Computed values

When UPt in Cmcm, #63 is calculated with LDA (remark: doubtful: this method may have relaxed the cell to another structure than the given one), the volume of the conventional unit cell is 158.6 Å³, the number of formula units Z is 4 and the volume per atom is 19.82 Å³.